{"compound": "(023) Cu5LiP2S8 surface", "space_group": "No. 6", "method": "r2SCAN meta-GGA", "remark": "perhaps lowered by a distortion", "surface energy [J/m2]": 0.34}
{"compound": "(001) CuTaGe surface", "space_group": "No. 62", "system": "film thickness 7.4 Å", "method": "r2SCAN meta-GGA", "surface energy [J/m2]": 2.06}